Calculated properties

| formula | symmetry | theory | remark | result |
|---|---|---|---|---|
| Cu₂Mn₃O₈Zn | P4₃32, no. 212 | r2SCAN+U | - | cell volume V 575.7 Å³; number of formula units Z 4 |
| Bi₄K₅S₈SbSe₂ | R3̄m, no. 166 | r2SCAN+rVV10 | - | unit cell volume (hexagonal axes) 1631 Å³; number of atoms in the cell 60 |
| AuCHf₂ | R3m, no. 160 | r2SCAN+SOC | - | conventional cell volume (hexagonal axes) 195.4 Å³; number of atoms in the cell 12 |
| Ag₄Bi₄SSe₇ | R3m, no. 160 | SevenNet-l3i5 (machine-learned potential) | - | unit cell volume (hexagonal axes) 1201 Å³; number of formula units Z 3; volume per atom 25.02 Å³ |
| CGe₂Si₂Sn | I4̄m2, no. 119 | RPBE | - | unit cell volume (Z = 2) 245.3 Å³ |
| GeTe | R-3m | r2SCAN+D4 | - | cell volume V (hexagonal axes) 346.6 Å³; number of formula units Z 6; volume per atom 28.88 Å³ |
| AsLaOSe₂ | P4/nmm, no. 129 | r2SCAN+rVV10 | - | cell volume V (Z = 2) 221.0 Å³ |
| InNdSr₂ | Fm3̄m, no. 225 | PET-OMat-S (machine-learned potential) | - | cell volume V (16 atoms) 603.6 Å³ |
| ST12 Si | - | DFT (r2SCAN) | - | cell volume (12 atoms) 219.9 Å³; volume per atom 18.32 Å³ |
| FeLaN₂ | I4̄2d, no. 122 | r2SCAN+rVV10 | - | unit cell volume 225.4 Å³; number of formula units Z 4 |
| TiVB4 | Immm | DFT (r2SCAN) | - | unit cell volume (12 atoms) 97.44 Å³ |
| InMgZr₂ | Cmmm, no. 65 | DFT (PBEsol) | - | volume of the conventional unit cell 170.0 Å³; number of formula units Z 2; volume per atom 21.25 Å³ |
| OSn | F4̄3m, no. 216 | DFT (LDA) | - | unit cell volume (Z = 4) 155.9 Å³ |
| N₃V₄ | I4/mmm, no. 139 | DFT (r2SCAN) | - | conventional cell volume (Z = 2) 132.6 Å³ |
| Al₃AsIn₄P₆ | Cm, no. 8 | PET-MAD-S 1.6 (machine-learned potential) | - | cell volume V 663.1 Å³; number of formula units Z 2; volume per atom 23.68 Å³ |
| Ir₄Ta₁₁ | P4₂/mnm, no. 136 | DFT (r2SCAN) | - | unit cell volume 509.1 Å³; number of formula units Z 2 |
| Na2TeCl2Br4 | I4/m | DFT (r2SCAN) | doubtful: it relaxed to a cell whose proportions differ from the given one's by over 8% | unit cell volume (Z = 2) 561.5 Å³; volume per atom 31.19 Å³ |
| BiMg₄Pd₅ | P4/mmm, no. 123 | DFT (PBEsol) | - | unit-cell volume (10 atoms) 165.9 Å³ |
| ordered Sc₀.₈Ga₀.₂N | I4/m, no. 87 | MACE-MPA-0 (machine-learned potential) | - | unit-cell volume (20 atoms) 222.4 Å³ |
| As₂Ni₂Y | P4/nmm, no. 129 | DFT (r2SCAN) | - | unit cell volume 158.7 Å³; number of formula units Z 2 |
| CmPdCuSi₂ | I4̄m2, no. 119 | DFT (r2SCAN) | - | unit cell volume 166.8 Å³; number of atoms in the cell 10; volume per atom 16.68 Å³ |
| Br₄ClFr₅ | Immm, no. 71 | r2SCAN+rVV10 | - | unit cell volume 976.2 Å³; number of formula units Z 2 |
| LaScTa2O8 | C2 | PET-MAD-S 1.6+D3(BJ) (machine-learned potential) | - | volume of the conventional unit cell (Z = 2) 294.2 Å³; volume per atom 12.26 Å³ |
| Sn2Te3Se | R-3m | DFT (PBEsol) | - | volume of the unit cell (hexagonal axes, 36 atoms) 1079 Å³ |